* Cd₂Hg₂ZnS₅ [R3m, No. 160]: hybrid DFT (HSE06) calculated E_gap 1.21 eV
* AgTeO [P1], -1% biaxial strain in the (001) plane: DFT (r2SCAN) calculated E_gap 1.25 eV
* PtNi₆Zn₂ [C2/m, No. 12], (100) facet, 3.8 Å film: hybrid DFT (HSE06) calculated E_gap 0.00 eV
* GaS [Pnnm, No. 58]: DFT (r2SCAN) calculated E_gap 2.14 eV; vs experimental value: GaS (β): band gap 2.5 eV (indirect)